Simulation summary

formula & symmetry & system & theory & remark & result \\
\hline
rhombohedral Mg$_3$Ni$_3$PdO$_8$ & No. 166 & - & r2SCAN+U & - & C$_{11}$ 297 GPa; C$_{12}$ 102 GPa; C$_{13}$ 95.4 GPa; C$_{33}$ 283 GPa; C$_{44}$ 96.3 GPa; C$_{14}$ -1.1 GPa \\
orthorhombic C$_2$H$_{10}$N$_2$O$_5$ & No. 18 & at 4 gigapascals & r2SCAN+D3(BJ) & without LO-TO splitting & highest optical phonon frequency at Γ 3320 1/cm \\
orthorhombic Ge$_2$ON$_2$ & No. 44 & - & r²SCAN & - & electron effective mass 0.34 m_e \\
monoclinic Ge$_3$AsP$_2$ & No. 12 & - & rev-vdW-DF2 & - & total magnetic moment per atom 0.00 μB per atom \\
monoclinic PdSnTe$_3$ & No. 12 & - & r2SCAN+rVV10 & - & C$_{11}$ 31.3 GPa; C$_{12}$ 11.9 GPa; C$_{13}$ 13.5 GPa; C$_{22}$ 97.0 GPa; C$_{23}$ 19.8 GPa; C$_{33}$ 33.3 GPa \\
Ti4TaW5N10 & Cm & - & r²SCAN & - & ρ$_{calc}$ 11.96 g/cm^3; E$_{coh}$ per atom 6.84 eV/atom; N(E$_F$) 0.13 per eV per atom \\
tetragonal Y$_5$Ir$_4$In & No. 123 & - & r²SCAN & - & ε$_1$ at 633 nm -5.3; imaginary part of the relative permittivity at 633 nm 12 \\
ScHfPd4Si2 & Amm2 & - & SevenNet-0 (machine-learned potential) & - & incompressibility 155 GPa \\
orthorhombic SiSSe & No. 46 & +2% (010) biaxial strain & LDA & doubtful: it relaxed to a cell whose proportions differ from the given one's by over 8% & lowest zone-center optical phonon frequency (negative if imaginary) 59.58 1/cm \\
monoclinic InGaZnO$_4$ & No. 10 & In-site Hf paired with Ga-site Sn, ordered arrangement of the alloy atoms & r²SCAN & Hf_In–Sn_Ga(+2) can rearrange into a lower defect & pairing energy ((Hf$_\text{In}$-Sn$_\text{Ga}$) (q = +2) from Hf$_\text{In}$ (q = +1) + Sn$_\text{Ga}$ (q = +1), isolated defects minus complex) -0.10 eV \\
tetragonal La$_2$AsTe & No. 123 & - & r2SCAN+rVV10 & - & principal EFG component V$_{zz}$ at the As site 1.12 ×10²¹ V/m²; asymmetry parameter η of the As EFG tensor 0.00; absolute value of the nuclear quadrupole coupling constant of arsenic 8.43 MHz; highest-frequency As NQR line 4.22 MHz; principal EFG component V$_{zz}$ at the Te site -1.54 ×10²¹ V/m²; asymmetry parameter η of the Te EFG tensor 0.00 \\
tetragonal PtLi$_8$ & No. 139 & -1.2% (001) biaxial strain & r²SCAN & - & ρ$_{calc}$ 2.764 g/cm^3; average nearest-neighbor distance 2.624 Å \\
HgZnPb2Bi4 & I-4 & - & r²SCAN & - & formation energy per atom 0.13 eV/atom \\
LiGaSeS & I212121 & -1.5% biaxial strain in the (001) plane & LDA & - & computed smallest direct gap 2.461 eV \\
Mg2Te3O8 & C2/c & at 600 K & r²SCAN & - & 50% thermal conductivity accumulation frequency 47 1/cm; 90% thermal conductivity accumulation frequency 268 1/cm \\
tetragonal Cu$_2$GeSe$_4$ & No. 121 & - & r²SCAN & - & Cu 3d partial density of states at the Fermi level per eV per Cu atom 0.74; Ge 4s partial density of states at the Fermi level per eV per Ge atom 0.014; Ge 4p partial density of states at the Fermi level per eV per Ge atom 0.063; Se 4p partial density of states at the Fermi level per eV per Se atom 0.97 \\